r2SCAN+U gives Ca2ZrVO6 (P21/c) a cell volume of 236.8 Å³, a number of formula units Z of 2 and a volume per atom of 11.84 Å³.
vdW-DF-cx predicts that LuNiSi3 (Cmmm) has a unit cell volume of 311.2 Å³ and a number of atoms in the cell of 20.
BEEF-vdW gives Nb2Pt2S6TeSe (Cm) a unit-cell volume (24 atoms) of 519.1 Å³.
PBEsol predicts that SrCa3AgPd3 (Pmm2) has a unit cell volume (Z = 1) of 181.1 Å³ and a volume per atom of 22.64 Å³.
r2SCAN+rVV10 gives YAg2ScF12 (P-1) a unit-cell volume of 222.1 Å³, a number of atoms in the cell of 16 and a volume per atom of 13.88 Å³.
HSE06 gives Ti5Ni3 (Im-3m) a unit cell volume of 223.2 Å³ and a number of formula units Z of 2.
r2SCAN+rVV10 predicts that rocksalt PbS has a volume of the conventional unit cell of 209.8 Å³ and a number of formula units Z of 4.
MS2 gives rock-salt LaTe (Fm-3m) a unit cell volume (Z = 4) of 265.6 Å³.
PET-OMAD-S (machine-learned potential) gives MgHgSn2P4 (I-4) a unit cell volume of 397.4 Å³ and a number of formula units Z of 2.
r2SCAN predicts that CdHg2ZnTe4 (P-4m2) has a unit cell volume of 268.6 Å³ and a number of formula units Z of 1.
r2SCAN+U predicts that CeCmCl5 (P2_1/m) has a unit cell volume (14 atoms) of 379.3 Å³.
PET-MAD-S 1.6 (machine-learned potential) gives MoCu8 (I4/mmm) a cell volume V (18 atoms) of 217.1 Å³.
PET-OMat-S (machine-learned potential) predicts that NbAl2Mn3 (P4/mmm) has a volume of the unit cell (6 atoms) of 80.75 Å³.
r2SCAN gives LiVO3 (R3c) a unit cell volume (hexagonal axes, Z = 6) of 282.9 Å³.
r2SCAN predicts that LaNiSi (I4_1md) has a conventional cell volume of 245.1 Å³, a number of formula units Z of 4 and a volume per atom of 20.43 Å³.
r2SCAN+SOC gives WMoRuPt (Pmmm) a unit cell volume of 59.43 Å³, a number of formula units Z of 1 and a volume per atom of 14.86 Å³.